DFT results

| Compound | Space group | Method | Formation energy [eV/atom] |
|---|---|---|---|
| AuSr$_{8}$Zn$_{2}$ | No. 2 | r²SCAN | -0.18 |
| La2Pd4GaSn3 | P-4m2 | r²SCAN | -0.86 |